YRh3Si2 (space group P6/mmm, no. 191) / r2SCAN / density: 7.92 g/cm³ / energy above competing phases: 48 meV/atom / cohesive energy: 6.05 eV/atom / states at Fermi level: 0.25 per eV per atom
BiPtNbO5 (space group Pm, no. 6) / r²SCAN+rVV10 / density: 8.18 g/cm³ / energy above competing phases: 143 meV/atom / cohesive energy: 5.46 eV/atom
Ca3N2 (space group C2/m, no. 12) / r2SCAN / density: 2.88 g/cm³ / energy above competing phases: 39 meV/atom / cohesive energy: 4.08 eV/atom [experimental value: Ca3N2 (cubic, Ia-3): density 2.54 g/cm³]
LuRh3In2 (space group P-3m1) / r2SCAN / density: 11.60 g/cm³ / cohesive energy: 5.00 eV/atom / states at Fermi level: 0.45 per eV per atom
Au3TlGe (space group P4mm) / r2SCAN / density: 12.81 g/cm³ / cohesive energy: 3.25 eV/atom / states at Fermi level: 0.24 per eV per atom
Ca2(OH)4·3H2O (space group C2) / r2SCAN / density: 1.92 g/cm³ / energy above competing phases: 15 meV/atom / cohesive energy: 4.04 eV/atom
CaSiH (space group Cmcm, no. 63) / r2SCAN / density: 2.28 g/cm³ / energy above competing phases: 70 meV/atom / cohesive energy: 3.52 eV/atom / states at Fermi level: 0.22 per eV per atom
cubic perovskite TlNiF3 / r²SCAN+U / density: 7.78 g/cm³ / energy above competing phases: -8 meV/atom
Li2YSi2 (space group P4/mmm, no. 123) / PBE / density: 2.86 g/cm³ / cohesive energy: 3.74 eV/atom / states at Fermi level: 0.46 per eV per atom
Zr2GaGeN (space group P3m1, no. 156) / r2SCAN / density: 6.98 g/cm³ / cohesive energy: 5.52 eV/atom / states at Fermi level: 0.296 per eV per atom
FeSb2O6 (space group P42/mnm, no. 136) / r²SCAN+U / density: 6.36 g/cm³ / energy above competing phases: -18 meV/atom / states at Fermi level: 0.02 per eV per atom
CaMg8O9 (space group Immm, no. 71) / r2SCAN / density: 3.56 g/cm³ / energy above competing phases: 49 meV/atom / cohesive energy: 5.25 eV/atom
Sc2TiCrC4 (space group Immm, no. 71) / r2SCAN / density: 4.54 g/cm³ / cohesive energy: 6.36 eV/atom / states at Fermi level: 0.28 per eV per atom
SmMg3CuCd (space group Cmmm, no. 65) / r2SCAN / density: 5.04 g/cm³ / energy above competing phases: 47 meV/atom / states at Fermi level: 0.48 per eV per atom
NaSrTiRuO6 (space group C2/m, no. 12) / r²SCAN+rVV10 / density: 5.15 g/cm³ / energy above competing phases: 5 meV/atom / cohesive energy: 5.65 eV/atom
AuAl5Po8 (space group P-42m, no. 111) / r²SCAN+rVV10 / density: 7.08 g/cm³ / energy above competing phases: 54 meV/atom / cohesive energy: 3.21 eV/atom
CuCl (space group I41/a, no. 88) / r2SCAN / density: 4.09 g/cm³ / cohesive energy: 3.14 eV/atom [experimental value: CuCl (F-43m): cohesive energy 143 kcal/mol; CuCl (γ, zincblende, F-43m): density 4.14 g/cm³]
NiAuF4 (space group P2/m, no. 10) / r²SCAN+U / density: 6.91 g/cm³ / energy above competing phases: 151 meV/atom
NbBeSi (space group P63/mmc, no. 194) / r2SCAN / density: 5.58 g/cm³ / energy above competing phases: 60 meV/atom / cohesive energy: 5.40 eV/atom / states at Fermi level: 0.32 per eV per atom
InCrO3 (space group R3c, no. 161) / r²SCAN+U+rVV10 / density: 6.54 g/cm³ / energy above competing phases: 38 meV/atom
SrSeBr (space group P21/c) / vdW-DF-cx / density: 4.90 g/cm³ / energy above competing phases: -4 meV/atom
TaAg3 (space group Pm-3m, no. 221) / PBEsol / density: 12.21 g/cm³ / mean distance to the nearest neighbour: 2.895 Å / lattice constant a: 4.094 Å / mean distance from the Ag site to its 12 nearest neighbours: 2.895 Å
LiAsTeS (space group P1, no. 1) / r²SCAN+D4 / density: 4.23 g/cm³ / energy above competing phases: 48 meV/atom / states at Fermi level: 0.00 per eV per atom
NiCN2 (space group R-3m, no. 166) / r2SCAN / density: 4.17 g/cm³ / cohesive energy: 5.42 eV/atom